optB88-vdW gives CaFeSi2O6 in C2/c a conventional cell volume (Z = 4) of 449.2 Å³ and a volume per atom of 11.23 Å³.
PET-OMAD-S (machine-learned potential) gives Cd3Hg3Se2TeS3 in #8 a conventional cell volume of 662.2 Å³ and a number of atoms in the cell of 24.